When Pb5C3Ge2 in P3m1 is calculated with PET-MAD-S 1.6 (machine-learned potential) (remark: without LO-TO splitting), the highest phonon wavenumber at q = 0 (without LO–TO splitting) is 465 1/cm. When Ti4WCo3 in P4/mmm is calculated with r2SCAN, the DOS(E_F) is 0.62 per eV per atom. When Rh3Al in I4/mmm is calculated with r2SCAN, the phonon-limited in-plane resistivity ρ_ab at 300 K is 34.75 μΩ cm, the phonon-limited resistivity along the c axis at 300 K is 41.64 μΩ cm, the electron-phonon interaction constant lambda is 0.333 and the electronic mean free path ℓ at 300 K is 6.014 nm. We ran r2SCAN on AmTaN3 in Pnma and found that its Ta–N nearest-neighbor distance is 2.05 Å and its Am–N nearest-neighbor distance is 2.34 Å.